Calculated properties

1. As4LaSr2Ta (space group C2/m, no. 12): DFT-r2SCAN (remark: doubtful: it includes the strain energy of another functional's geometry) enthalpy of formation -1.18 eV atom⁻¹
2. Nb17O44Sm (space group I-4, no. 82): DFT-r2SCAN enthalpy of formation -2.93 eV atom⁻¹
3. B6CeCo12 (space group R-3m, no. 166): DFT-r2SCAN enthalpy of formation -0.26 eV atom⁻¹
4. indium(II) telluride (InTe) (space group C2/m, no. 12): r2SCAN+rVV10 enthalpy of formation -0.43 eV atom⁻¹; vs experimental value: InTe (I4/mcm): formation enthalpy -17.2 kcal/mol, or -0.373 eV/atom (298 K)
5. Mn2O11V7 (space group P-1, no. 2): r2SCAN+U enthalpy of formation -2.29 eV atom⁻¹
6. GaRbS3 (space group P21/c, no. 14): DFT-r2SCAN enthalpy of formation -0.96 eV atom⁻¹
7. lanthanum copper oxyselenide (LaCuOSe) (space group P4/nmm, no. 129): HSE06+D3 enthalpy of formation -2.26 eV atom⁻¹
8. HfO6SnSr2 (space group R-3, no. 148): DFT-r2SCAN enthalpy of formation -3.08 eV atom⁻¹
9. Mn2Rh4SnGe (space group R-3m): DFT-r2SCAN enthalpy of formation -0.58 eV atom⁻¹
10. Li2Si3O7 (space group Aem2): r2SCAN+rVV10 enthalpy of formation -2.90 eV atom⁻¹
11. Al4As3GaSb2 (space group R3m, no. 160): MACE-MPA-0 (machine-learned potential) enthalpy of formation -0.30 eV atom⁻¹
12. LuAsO4 (space group I41/amd): r2SCAN+rVV10 enthalpy of formation -2.64 eV atom⁻¹
13. MoN3Tc4 (space group P-6m2, no. 187): DFT-PBEsol enthalpy of formation -0.27 eV atom⁻¹
14. O8Sm2Sr5 (space group P-3m1, no. 164): DFT-r2SCAN enthalpy of formation -3.15 eV atom⁻¹
15. HgS2Sn (space group P-4m2, no. 115): PET-OMAD-S (machine-learned potential) enthalpy of formation -0.14 eV atom⁻¹
16. BiMnO6Te (space group C2, no. 5): r2SCAN+U enthalpy of formation -1.53 eV atom⁻¹